First-principles data

YNbN2 (space group P63/mmc) was studied in r2SCAN+rVV10, where its theoretical energy gap equals 0.0 eV.